Computed values

monoclinic Sr2Sc3InO8 (space group No. 8) by GGA-PBEsol (remark: without LO-TO splitting) → top zone-centre optical mode 649 cm-1
Ca5Pt2Sb (space group I4/mcm) by r²SCAN → theoretical band gap 0.0 eV
orthorhombic Ga8S8TeSe3 (space group No. 25) by GW (G₀W₀@r2SCAN) → theoretical band gap 3.7 eV
tetragonal Cs5AuO2Te (space group No. 123), -1.5% uniaxial strain parallel to [001] by ωB97X → theoretical band gap 6.2 eV
tetragonal Sr3LaPd4 (space group No. 123) by r²SCAN → imaginary dielectric function ε2 (interband only) at 3 eV 7.0, imaginary dielectric function ε2 (interband only) at 5 eV 5.4
triclinic La2Ti3O9 (space group No. 2) by r²SCAN → valence-band hole effective mass at an angle of 2° to a 2.4 mₑ, mh* (16° from c*) 4.5 mₑ, effective mass of holes at 4° to the ac-plane normal 25 mₑ
Si2N2O (110) with an In2O3 (100) overlayer by r2SCAN+rVV10 → work of separation 1.70 J/m2, shortest nearest-neighbor distance across the interface 1.59 Å, interface dipole -0.90 eV
MgNiIn4 (space group Cmcm) by r2SCAN+rVV10 → ΔHf -0.1 eV per atom
hexagonal Pr3WO6(BO3) (space group No. 173) by r²SCAN (remark: signs depend on the cell's orientation) → lattice contribution to the linear electro-optic coefficient r33 2.03 pm/V, lattice contribution to the linear electro-optic coefficient r13 -0.09 pm/V, lattice contribution to the linear electro-optic coefficient r41 -0.13 pm/V, lattice contribution to the linear electro-optic coefficient r51 0.06 pm/V
monoclinic Na3Cd2PaS6 (space group No. 12) by r²SCAN → DOS effective mass md* of the conduction band 31 mₑ, Nc at 300 K 4.4e+21 cm⁻³, splitting between the lowest and second-lowest conduction bands 0.16 eV, effective mass (holes) 1.3 mₑ, hole DOS mass mdh 3.2 mₑ, effective valence band density of states (300 K) 1.4e+20 cm⁻³
ZrAl7 (space group Fm-3m) by GGA-PBEsol → lowest zone-centre optic mode frequency (negative when imaginary) 87.50 cm-1, λ 0.623, electronic mean free path at T = 300 K 6.520 nm
LiTa3Os4 (space group I41/amd), (101) surface by r²SCAN → E_vac − EF 4.1 eV
hexagonal FeCoAs (space group No. 189) by r²SCAN (remark: without LO-TO splitting) → top zone-centre optical mode 306 cm-1
Sc3Pd4Al (space group I4/mmm) by r²SCAN → 3d-projected electron count per Sc site in the occupied bands 1.7, barycentre of the filled part of the Sc 3d band referenced to the Fermi energy -2.63 eV, 4d-projected electron count per Pd site in the occupied bands 9.3, barycentre of the filled part of the Pd 4d band referenced to the Fermi energy -3.74 eV, 3p-projected electron count per Al site in the occupied bands 2.5, barycentre of the filled part of the Al 3p band referenced to the Fermi energy -3.18 eV
orthorhombic Dy3Ru2Ge3 (space group No. 63) by r²SCAN → orbital-resolved DOS at EF for Dy 5d (eV⁻¹ per Dy atom) 0.41, orbital-resolved DOS at EF for Ru 4d (eV⁻¹ per Ru atom) 0.52, orbital-resolved DOS at EF for Ge 4s (eV⁻¹ per Ge atom) 0.020, orbital-resolved DOS at EF for Ge 4p (eV⁻¹ per Ge atom) 0.19
(110)-oriented tetragonal ordered IrIn0.2Al0.8 surface (space group No. 123), d_slab = 8.4 Å by HSE06 → average DOS within approximately ±0.2 eV of the Fermi level 0.346 states/eV per atom
triclinic C2H8N4O4S2 (space group No. 2) by r2SCAN+rVV10 → average Bader charge of C 1.30 e, average Bader charge of H 0.52 e, average Bader charge of O -1.40 e, average Bader charge of N -1.31 e, average Bader charge of S 2.03 e
RuWCN (space group I41md) by HSE06 → average DOS within approximately ±0.2 eV of the Fermi level 0.332 states/eV per atom
Si (111) contacted by YAu by r2SCAN with HSE06 band edges (remark: this method failed its lab check) → n-type SBH 0.34 eV, p-type SBH 0.78 eV
triclinic KLiNp2Br8 (space group No. 2) by r2SCAN+rVV10 → E_above_hull 96 meV/atom, cohesive energy 3.86 eV per atom, ρ 4.73 g cm⁻³, formation energy per atom including spin-orbit coupling -1.797 eV per atom
BaS (100) with a Ti (10-10) overlayer by r2SCAN+rVV10 → shortest nearest-neighbor distance across the interface 2.44 Å, interface dipole 1.86 eV
Sr0.5Ca0.5ZrO3/BaTiO3 heterostructure, (001) orientation, at the in-plane lattice constant of PrScO3 by a dielectric-dependent hybrid with spin–orbit coupling → valence band lineup (Sr0.5Ca0.5ZrO3 measured from BaTiO3) -0.865 eV, theoretical Eg(Sr0.5Ca0.5ZrO3) 6.005 eV, theoretical Eg(BaTiO3) 3.127 eV
monoclinic BiIn2GaS6 (space group No. 11), CB electrons by HSE06 with spin–orbit coupling → S (900 K, doping 1e+18 cm⁻³) -644 μV K⁻¹, S (900 K, doping 1e+19 cm⁻³) -446 μV K⁻¹, S (900 K, doping 1e+20 cm⁻³) -252 μV K⁻¹, S (900 K, doping 1e+21 cm⁻³) -95 μV K⁻¹
tetragonal ordered IrGa0.2Al0.8 (space group No. 123) by r²SCAN → C11 377 GPa, C12 188 GPa, C13 195 GPa, C33 358 GPa, C44 128 GPa, C66 131 GPa